formula & symmetry & case & expt. & functional & remark & result \\
\hline
C$_{18}$H$_{12}$N$_{2}$O$_{2}$Pt & No. 14 & - & - & r2SCAN+rVV10 & - & d$_{NN}$(H–C) 1.08 Å; d$_{NN}$(C–O) 1.32 Å; d$_{NN}$(N–C) 1.33 Å; shortest C–C distance 1.37 Å; d$_{NN}$(N–Pt) 1.99 Å \\
C15 NbCr2 & Fd-3m & -1% uniaxial strain along [110] & - & DFT-LDA & - & N(E) within ~0.2 eV of E$_{F}$ 1.222 states/eV per atom \\
Mg$_{4}$AuCu & No. 97 & substitutional Mn impurity at the Cu site, sublattice concentration 1/4 & - & DFT-LDA & doubtful: it includes the strain energy of another functional's geometry & ΔE$_{sub}$ 1.7 eV \\
WMo$_{2}$CrC$_{4}$ & No. 25 & Pmm2 ordering, 44% unlike pairs & - & DFT (PBEsol) & - & N(E) within ~0.4 eV of E$_{F}$ 0.253 states/eV per atom \\
NbAuZnAl & No. 47 & - & - & r2SCAN meta-GGA & - & mean atoms-in-molecules (AIM) basin volume for Nb 16.3 Å³; mean atoms-in-molecules (AIM) basin volume for Au 23.1 Å³; mean atoms-in-molecules (AIM) basin volume for Zn 13.6 Å³; mean atoms-in-molecules (AIM) basin volume for Al 10.8 Å³ \\
Cu$_{2}$Ga$_{2}$TeS$_{3}$ & No. 5 & substitutional N impurity at the S site, Wyck. 2b, frac. coords. 0 0.78 0.5 & - & r2SCAN with HSE06 band edges & - & (−/0) defect level above the top of the valence band 0.05 eV; (−/0) defect level below the bottom of the conduction band 1.72 eV \\
Pb$_{2}$InTaO$_{6}$ (lead indium tantalate) & No. 123 & - & - & r2SCAN meta-GGA & doubtful & m$_{h}$* (harmonic average over directions) 0.692 m_e \\
C$_{26}$H$_{24}$Br$_{2}$CoN$_{4}$O$_{8}$ & No. 2 & - & - & r2SCAN+rVV10 shifted to the HSE06 gap & - & refractive index at 589 nm at 30° to the c axis 1.65; 589 nm refractive index along an indicatrix axis inclined at 39° to b 1.71; refractive index at 589 nm for light polarized at 30° to a 1.91 \\
GdRu2 & P63/mmc & - & a = 5.276, c = 8.904 Å (MgZn2 type (C14)) & optB86b-vdW & - & lattice constant a 5.234 Å; c 8.939 Å \\
Cu$_{3}$Zn(0001) & No. 194 & 8.4 Å thin film & - & r2SCAN meta-GGA & - & specific surface energy 1.4 J m⁻² \\
MoPtAu & No. 65 & - & - & r2SCAN+SOC & - & N(E) within ~0.2 eV of E$_{F}$ 0.696 states/eV per atom \\
Pnma Co2Si(101) on R-3m Bi2Te3(0001) & - & - & - & r2SCAN+rVV10 & this method failed a lab check: work of separation & ideal work of separation 1.71 J m⁻² \\